Simulation summary

With r2SCAN+U, we obtain for triclinic lithium vanadium oxide (LiV3O6) in P1 a distance to the next valence band of its spin of 0.08 eV.
Calculations on trigonal potassium copper magnesium chloride (K3Cu2MgCl9) in P-3m1 with r2SCAN yield a distance to the next valence band of its spin of 0.10 eV.